At the r2SCAN+rVV10 level, LaCu3Sb2 [Cmcm] shows a magnetic moment of 0.00 μB per formula unit.

According to r2SCAN, Zr5Ga3C [P63/mcm] has a magnetic moment of 0.00 μB per formula unit.

According to r2SCAN+rVV10, Cs3SbSe4 [Cmc21] has a magnetic moment of 0.00 μB per formula unit.

According to HSE06, Zn4BeS5 [I-4] has a magnetic moment of 0.00 μB per formula unit.

At the HSE06 level, LuMn2Sn2 [I4/mmm] (remark: not the ground state) shows a magnetic moment of 0.00 μB per formula unit.

At the r2SCAN level, Fe4PdNi5 [Pmmm] (remark: another spin order may be lower) shows a magnetic moment of 15.43 μB per formula unit.

At the HSE06 level, BaEu4La [P4/mmm] (remark: another spin order may be lower) shows a magnetic moment of 30.47 μB per formula unit.

According to PBEsol+SOC, SrTiF5 [C2/c] (remark: other calculations of this phase find no net moment) has a magnetic moment of 1.00 μB per formula unit.

According to PBE, CdI2-type YbI2 has a magnetic moment of 0.00 μB per formula unit.

According to r2SCAN, InZrS2 [P63/mmc] has a magnetic moment of 0.00 μB per formula unit.

According to r2SCAN, Co8Pd [I4/mmm] has a magnetic moment of 15.34 μB per formula unit.

According to HSE06, Zn4PSeSCl [Pmmn] has a magnetic moment of 0.00 μB per formula unit.